First-principles data

hafnium vanadium platinum carbide Hf3V2Pt3C (P63/mcm) by DFT-r2SCAN → volume of the unit cell 280.8 Å³, number of atoms in the cell 18, volume per atom 15.60 Å³
MnP-type iridium monosilicide (Pnma) by vdW-DF-cx → cell volume V (Z = 4) 113.0 Å³
BaCaSn2O6 (Pm) by MACE-MPA-0 (machine-learned potential) → unit cell volume 142.0 Å³, number of formula units Z 1, volume per atom 14.20 Å³
monoclinic lithium metaborate by HSE06+D3 → volume of the conventional unit cell (16 atoms) 141.9 Å³
PbGe2SnTe5 (P3m1) by rev-vdW-DF2 → volume of the unit cell 272.3 Å³, number of formula units Z 1, volume per atom 30.26 Å³
cesium niobium molybdenum oxide CsNbMoO6 (P41) by DFT-r2SCAN → unit cell volume (Z = 4) 574.9 Å³
Zr2Pt3Ga5 (Cmc21) by DFT-r2SCAN → unit cell volume (40 atoms) 676.4 Å³
manganese gallium carbide Mn4GaC2 (Cmcm) by DFT-r2SCAN → unit cell volume 305.2 Å³, number of formula units Z 4
Hf-Co-Ga compound Hf2CoGa8 (P4/mmm) by DFT-r2SCAN → cell volume 176.7 Å³, number of formula units Z 1
Sc2TiZnN (P4/mmm) by DFT-r2SCAN → cell volume (Z = 1) 78.99 Å³
GdMg11FeSi11O36 (Pm) by DFT-r2SCAN → unit cell volume 505.8 Å³, number of atoms in the cell 60
niobium titanium tungsten carbide Nb2TiWC4 (P3m1) by MACE-MPA-0 (machine-learned potential) → unit cell volume 101.8 Å³, number of atoms in the cell 8, volume per atom 12.72 Å³
SrMgSi2O6 (C2/c) by DFT-PBE → unit cell volume (40 atoms) 477.6 Å³
Ta3TeBr4Cl3 (P3m1) by r2SCAN+rVV10 → unit cell volume (11 atoms) 288.1 Å³
RuSi2O7 (P21/c) by r2SCAN+rVV10 → unit cell volume 554.0 Å³, number of formula units Z 4, volume per atom 13.85 Å³
Nb-Ag compound NbAg7 (Im-3m) by DFT-PBE → unit cell volume 287.7 Å³, number of atoms in the cell 16
Co(OH)F (Pnma) by r2SCAN+U+rVV10 → cell volume V 148.2 Å³, number of atoms in the cell 16
ZnCdP2O7 (C2) by MACE-MPA-0+D3(BJ) (machine-learned potential) → cell volume V (Z = 2) 256.8 Å³
Hf-Pt-Pd compound Hf6PtPd (Pm-3) by HSE12s → cell volume 159.0 Å³, number of atoms in the cell 8
indium protactinium fluoride InPaF6 (P-6) by DFT-r2SCAN → volume of the conventional unit cell 150.0 Å³, number of formula units Z 1
tantalum vanadium titanium selenide TaVTi2Se8 (P-1) by r2SCAN+rVV10 → unit-cell volume 263.5 Å³, number of formula units Z 1, volume per atom 21.96 Å³
zirconium titanium silicide ZrTi3Si4 (Pmm2) by DFT (LDA) → unit-cell volume 119.4 Å³, number of formula units Z 1, volume per atom 14.92 Å³
strontium zinc germanide Sr3Zn2Ge2 (Immm) by DFT-r2SCAN → volume of the conventional unit cell (14 atoms) 393.3 Å³
Li-Sm-Tl compound Li4SmTl3 (Cc) by DFT-r2SCAN → unit cell volume (32 atoms) 681.3 Å³
Mg2NiAu4 (I4/mmm) by TM → volume of the unit cell (14 atoms) 238.4 Å³
Pd-Au-In compound Pd4Au3In2 (C2/m) by DFT-r2SCAN → volume of the unit cell (Z = 2) 302.7 Å³
CaB2C2 (P4/mbm) by r2SCAN+rVV10 → conventional cell volume 105.7 Å³, number of atoms in the cell 10, volume per atom 10.57 Å³
zinc titanium iodide ZnTiI6 (R-3) by DFT-PBEsol → volume of the conventional unit cell (hexagonal axes, 24 atoms) 772.1 Å³
CdSnAs2 (Aem2) by DFT (LDA) → unit-cell volume 872.8 Å³, number of formula units Z 8
Ir-Mg compound Ir3Mg4 (R-3m) by PET-OMat-S (machine-learned potential) (remark: doubtful: it relaxed to a cell whose proportions differ from the given one's by over 8%) → volume of the conventional unit cell (hexagonal axes, Z = 3) 360.0 Å³
RbKCl2F2 (I4mm) by DFT-r2SCAN → volume of the conventional unit cell 280.3 Å³, number of formula units Z 2
Pt2Au (Fmmm) by MACE-MPA-0 (machine-learned potential) → unit cell volume 197.6 Å³, number of atoms in the cell 12